First-principles data

Compound & Symmetry & Method & Mean bond length between the Cu site and its 4 nearest neighbours [Å] \\
\hline
CuMoO₄ & C2/c & r2SCAN+rVV10 & 1.926 \\